DFT results

YCrBr6 (space group C2) by r2SCAN+SOC -> MCA energy 0.011 meV per magnetic atom, spin magnetization μ₀M 0.14 T
CuMnVO4 (space group Cmcm) by r2SCAN+SOC -> MCA energy 0.031 meV per magnetic atom
V5MnRu4 (space group P4/mmm) by r2SCAN+SOC -> MCA energy -0.017 meV per magnetic atom, spin magnetization μ₀M 0.23 T
Rb2Mn3O4 (space group C2/c) by r2SCAN+SOC -> MCA energy 0.010 meV per magnetic atom
CaCr2F12 (space group P-1) by r2SCAN+SOC -> MCA energy 0.035 meV per magnetic atom, spin magnetization μ₀M 0.12 T